When Sc4BBrCl4 (#12) is calculated with r2SCAN, the conventional cell volume (20 atoms) is 429.5 Å³ and the volume per atom is 21.47 Å³.

When Sr3Ti2PbO9 (#123) is calculated with PBE, the cell volume (Z = 1) is 200.4 Å³.

We ran r2SCAN+SOC on Mg3Sc2Os (#123) and found that its unit-cell volume is 126.1 Å³ and its number of formula units Z is 1.

We ran r2SCAN on Fe3IrP8 (#10) and found that its unit-cell volume is 159.1 Å³, its number of formula units Z is 1 and its volume per atom is 13.26 Å³.

We ran r2SCAN on Cd3ZnS3Te (#160) and found that its unit cell volume (hexagonal axes) is 624.5 Å³, its number of formula units Z is 3 and its volume per atom is 26.02 Å³.

We ran SevenNet-0 (machine-learned potential) on Cr2Cu3Ge (#194) (remark: not the ground state) and found that its conventional cell volume (12 atoms) is 157.1 Å³ and its volume per atom is 13.09 Å³.

We ran PBEsol on Cd3ZnS2Se2 (#160) and found that its unit-cell volume (hexagonal axes) is 597.7 Å³ and its number of formula units Z is 3.

When Ba4Pt (#221) is calculated with PBEsol, the unit-cell volume (5 atoms) is 241.9 Å³.

When TiNbO2 (P4mm) is calculated with r2SCAN, the unit cell volume is 142.1 Å³, the number of atoms in the cell is 12 and the volume per atom is 11.84 Å³.

When In4GaP4Bi (#160) is calculated with SevenNet-0 (machine-learned potential), the unit cell volume (hexagonal axes) is 832.1 Å³ and the number of formula units Z is 3.

When Hf2ZrC (#12) is calculated with vdW-DF3-opt2, the unit cell volume is 144.8 Å³, the number of formula units Z is 2 and the volume per atom is 18.10 Å³.

We ran PBEsol on ZrTiCl4F2 (I4/mmm) and found that its cell volume V (16 atoms) is 385.3 Å³.